r2SCAN predicts that hexagonal ordered Mg2RhGe0.5Si0.5 (P-6m2, #187) has an energy above hull of 22 meV/atom, a cohesive energy of 3.83 eV/atom, a states at Fermi level of 0.22 per eV per atom, an unenhanced Sommerfeld coefficient of 2.04 mJ/(mol K²) and a density of 4.93 g/cm³.
r2SCAN predicts that rhombohedral Ga2Pd3S2 (R-3m, #166) has an energy above hull of 251 meV/atom, a cohesive energy of 3.82 eV/atom, a states at Fermi level of 0.32 per eV per atom, an unenhanced Sommerfeld coefficient of 5.32 mJ/(mol K²) and a density of 7.27 g/cm³.
r2SCAN+rVV10 gives amorphous (HfO2)0.89(BaO)0.11 (remark: a learned potential made the glass) a vibrational entropy at 300 K of 2.59 k_B per atom and a zero-point energy of 65.1 meV/atom.
r2SCAN gives orthorhombic Ge2Y3Zn3 (Cmcm, #63) an energy above hull of 64 meV/atom, a cohesive energy of 3.73 eV/atom, a states at Fermi level of 0.43 per eV per atom, an unenhanced Sommerfeld coefficient of 8.16 mJ/(mol K²) and a density of 5.91 g/cm³.
r2SCAN gives cubic IrMgRhZn (F-43m, #216) an energy above hull of 93 meV/atom, a cohesive energy of 4.27 eV/atom, a states at Fermi level of 0.58 per eV per atom, an unenhanced Sommerfeld coefficient of 5.44 mJ/(mol K²), a density of 11.4 g/cm³ and a formation energy with spin-orbit coupling of -0.329 eV/atom.
r2SCAN+rVV10 gives amorphous ZnO–SnO2–In2O3 (44.4 mol% ZnO, 38.6 mol% SnO2, 17 mol% In2O3) (remark: a learned potential made the glass) a vibrational entropy at 300 K of 2.63 k_B per atom and a zero-point energy of 62.2 meV/atom.
r2SCAN gives orthorhombic CuIrZn4 (Cmcm, #63) an energy above hull of 45 meV/atom, a cohesive energy of 3.00 eV/atom, a states at Fermi level of 0.22 per eV per atom, an unenhanced Sommerfeld coefficient of 3.12 mJ/(mol K²), a density of 10.8 g/cm³ and a formation energy with spin-orbit coupling of -0.177 eV/atom.
r2SCAN+U, harmonic, at constant volume gives zircon-type lutetium vanadate (LuVO4) (I41/amd, #141) (element: V) a harmonic heat capacity at 298 K by r2SCAN+U of 111.0 J/(mol K).
r2SCAN predicts that BaSrRhO3 (C2/m) has an isochoric heat capacity (50 K) of 30.6 J/(mol K), an isochoric heat capacity (100 K) of 72.0 J/(mol K), an isochoric heat capacity (200 K) of 113.4 J/(mol K), an isochoric heat capacity (298 K) of 130.2 J/(mol K), an isochoric heat capacity (600 K) of 144.0 J/(mol K) and an isochoric heat capacity (1000 K) of 147.6 J/(mol K).
r2SCAN predicts that tetragonal Ag6Si2Sr (P4/mmm, #123) has an energy above hull of 26 meV/atom, a cohesive energy of 3.30 eV/atom, a states at Fermi level of 0.27 per eV per atom, an unenhanced Sommerfeld coefficient of 5.67 mJ/(mol K²) and a density of 7.69 g/cm³.
r2SCAN predicts that monoclinic Al4W (Cm, #8) has an isochoric heat capacity (50 K) of 17.0 J/(mol K), an isochoric heat capacity (100 K) of 53.5 J/(mol K), an isochoric heat capacity (200 K) of 95.0 J/(mol K), an isochoric heat capacity (298 K) of 109.5 J/(mol K), an isochoric heat capacity (600 K) of 120.5 J/(mol K) and an isochoric heat capacity (1000 K) of 123.0 J/(mol K).
PBEsol+DMFT gives Pt2Ni3 (Immm) an electronic heat capacity coefficient γ of 45.795 mJ/(mol K²).
r2SCAN gives NiPt9In2 (P4/mmm) an energy above hull of 22 meV/atom, a cohesive energy of 5.35 eV/atom, a states at Fermi level of 0.82 per eV per atom, an unenhanced Sommerfeld coefficient of 23.3 mJ/(mol K²), a density of 18.13 g/cm³ and a formation energy with spin-orbit coupling of -0.272 eV/atom.
PBEsol+DMFT gives the (110) facet of tetragonal Mn3MoTi2 (P4/mmm, #123) (6.2 Å film) an electronic heat capacity coefficient γ of 46.416 mJ/(mol K²).
r2SCAN gives orthorhombic Au5PdZn6 (Cmmm, #65) an energy above hull of 7 meV/atom, a cohesive energy of 2.79 eV/atom, a states at Fermi level of 0.25 per eV per atom, an unenhanced Sommerfeld coefficient of 7.0 mJ/(mol K²), a density of 13.39 g/cm³ and a formation energy with spin-orbit coupling of -0.292 eV/atom.
PBEsol gives L12 Pt3Sn (Pm-3m, #221) a mean linear thermal expansion coefficient at 300 K of 11.54 10⁻⁶/K, a mean Grüneisen parameter at 300 K of 3.162, a heat capacity at constant pressure at 300 K of 101.24 J/(mol K) and an entropy at 298.15 K of 173.84 J/(mol K).
r2SCAN gives D024 HfPt3 (P63/mmc) a vibrational entropy (50 K) of 18.0 J/(mol K), a vibrational entropy (100 K) of 60.4 J/(mol K), a vibrational entropy (200 K) of 120.4 J/(mol K), a vibrational entropy (298 K) of 158.4 J/(mol K), a vibrational entropy (600 K) of 227.2 J/(mol K) and a vibrational entropy (1000 K) of 278.0 J/(mol K).
PBEsol+DMFT predicts that Be4ZrTi (Immm) (-1% biaxial strain in the (001) plane) has an electronic heat capacity coefficient γ of 7.788 mJ/(mol K²).
r2SCAN gives tetragonal InMoTi2 (P4/mmm, #123) an energy above hull of 0.0 meV/atom, a cohesive energy of 4.64 eV/atom, a states at Fermi level of 0.66 per eV per atom, an unenhanced Sommerfeld coefficient of 6.24 mJ/(mol K²) and a density of 7.32 g/cm³.
PBEsol+DMFT gives tetragonal Co3RhTi4 (P4/mmm, #123) an electronic heat capacity coefficient γ of 38.560 mJ/(mol K²).
r2SCAN gives monoclinic CuF2MoO3 (P21/m, #11) an isochoric heat capacity (50 K) of 25.2 J/(mol K), an isochoric heat capacity (100 K) of 61.6 J/(mol K), an isochoric heat capacity (200 K) of 111.3 J/(mol K), an isochoric heat capacity (298 K) of 135.1 J/(mol K), an isochoric heat capacity (600 K) of 161.0 J/(mol K) and an isochoric heat capacity (1000 K) of 169.4 J/(mol K).
PBEsol+DMFT gives MgTaRh2 (P4/mmm) an electronic heat capacity coefficient γ of 8.072 mJ/(mol K²).
r2SCAN gives Mn2Ni9Pd (P4/mmm) an energy above hull of 45 meV/atom, a cohesive energy of 4.48 eV/atom, a states at Fermi level of 0.68 per eV per atom, an unenhanced Sommerfeld coefficient of 19.1 mJ/(mol K²) and a density of 9.05 g/cm³.
Measurements on In2O3 (R-3c) find a standard entropy of 107.95 J/(mol K) (α, 298 K). r2SCAN predicts that corundum-type In2O3 (R-3c) has a vibrational entropy (50 K) of 6.5 J/(mol K), a vibrational entropy (100 K) of 25.5 J/(mol K), a vibrational entropy (200 K) of 67.5 J/(mol K), a vibrational entropy (298 K) of 104.0 J/(mol K), a vibrational entropy (600 K) of 180.5 J/(mol K) and a vibrational entropy (1000 K) of 242.0 J/(mol K).